DFT results

triclinic Os2NiCsO8 in #2 | r2SCAN+U | nearest neighbours (Os–O) 1.75 Å | nearest neighbours (Ni–O) 2.01 Å | nearest neighbours (Cs–O) 3.13 Å
CoRhIrPt in P4mm | r2SCAN + SOC | magnetic anisotropy constant 6.55 MJ/m³ | magnetic anisotropy energy 2.2 meV per magnetic atom
orthorhombic Pt6Ni5As in #71 | DFT (r2SCAN) | states at the Fermi level per eV per atom of its element (Ni 3d) 1.25 | states at the Fermi level per eV per atom of its element (Pt 5d) 0.50 | states at the Fermi level per eV per atom of its element (As 4s) 0.061 | states at the Fermi level per eV per atom of its element (As 4p) 0.22
rhombohedral YAsO3 in #160 | DFT (r2SCAN) (remark: without LO-TO splitting) | highest zone-center phonon 746 cm⁻¹